optPBE-vdW run on TaAu2 (space group P63/mmc) finished: unit-cell volume (6 atoms) = 108.8 Å³, volume per atom = 18.13 Å³